Simulation summary

Q: What does r²SCAN with HSE06 band edges give for a V_P center in tetragonal ordered Mg0.5Hg0.5SiP2 (space group I-4) (under the most favorable growth conditions for the defect) (remark: further charges may be stable)?
A: The formation energy with Fermi level at valence band top (charge +3) is 1.05 eV, the formation energy with Fermi level at valence band top (charge +2) is 1.40 eV, the formation energy with Fermi level at valence band top (charge +1) is 1.70 eV, the formation energy with Fermi level at valence band top (charge 0) is 2.55 eV, the formation energy with Fermi level at valence band top (charge -1) is 3.54 eV and the formation energy with Fermi level at valence band top (charge -2) is 5.75 eV.

Q: What does r2SCAN meta-GGA give for cubic Ti7Al (space group Fm-3m)?
A: The states at the Fermi level is 1.14 per eV per atom.

Q: What does r2SCAN meta-GGA give for Ca5PtAg4 (space group P4/mmm)?
A: The unscreened plasma energy of free electrons is 5.57 eV, the lowest plasmon is 10.44 eV, the plasmonic quality −ε1/ε2 at 633 nm is 1.2, the sunlight absorbed by an opaque piece is 31 %, the daylight through a 10 nm film is 48 % and the width of hyperbolic range is 0.00 eV.

Task: estimate the r²SCAN+rVV10 result for orthorhombic Ba2GaPuS5 (space group Cmc21).
Answer: mean Bader basin volume (Ba) 26.0 Å³, mean Bader basin volume (Ga) 13.0 Å³, mean Bader basin volume (Pu) 20.4 Å³ and mean Bader basin volume (S) 30.6 Å³

Task: estimate the DFT (PBEsol) result for monoclinic IrMn3Ag2 (space group Pm).
Answer: shortest distance from Ir to its first shell of neighbours 2.607 Å and longest distance from Ir to its first shell of neighbours 2.887 Å

Task: estimate the r2SCAN meta-GGA result for Ni3Cu2Ge (space group Cmmm).
Answer: unscreened plasma energy of free electrons 5.03 eV, least unscreened plasma energy over polarisations 3.82 eV, lowest plasmon 16.93 eV, plasmonic quality −ε1/ε2 at 633 nm 0.40, sunlight absorbed by an opaque piece 36 % and daylight through a 10 nm film 25 %

Task: estimate the r2SCAN meta-GGA result for Co4PdPt (space group Cm) (no spin).
Answer: volume 11.8 Å³/atom

Q: What does r²SCAN+rVV10 give for C10H8ClMnN3O2 (space group P-1)?
A: The theoretical band gap is 1.94 eV.